DFT results

With RPA@r2SCAN, we obtain for AuO (P42/mmc) a ΔE_f of 0.19 eV per atom. Calculations on Ba2PbZrO6 (Fm-3m) with DFT-r2SCAN yield a ΔE_f of -2.76 eV per atom. With DFT-PBEsol, we obtain for tetragonal Pb₅S₂SeTe₂ (I4mm) a ΔE_f of -0.42 eV per atom. Calculations on tetragonal ScK₃F₆ (I4/m) with DFT-r2SCAN yield a ΔE_f of -3.56 eV per atom. Calculations on Pb2SiC (P3m1) with DFT-HSE06 yield a ΔE_f of 0.72 eV per atom. Calculations on Ni4Cu5 (I4/mmm) with r2SCAN+rVV10 yield a ΔE_f of 0.04 eV per atom. With MACE-MPA-0 (machine-learned potential), we obtain for monoclinic SnCdSiO₅ (C2/c) a ΔE_f of -2.10 eV per atom. Calculations on rhombohedral ScLaSe₂ (R3m) with mBEEF yield a ΔE_f of -1.84 eV per atom. Calculations on monoclinic YTl₃I₆ (C2) with r2SCAN+rVV10 yield a ΔE_f of -1.05 eV per atom. With r2SCAN+rVV10, we obtain for NaCl-type ThSb a ΔE_f of -1.09 eV per atom. With DFT-r2SCAN, we obtain for Sc5Co4Sn (P4/mmm) a ΔE_f of -0.36 eV per atom. With DFT-r2SCAN, we obtain for trigonal Cu₂ScP₂ (P3̄m1) a ΔE_f of -0.77 eV per atom.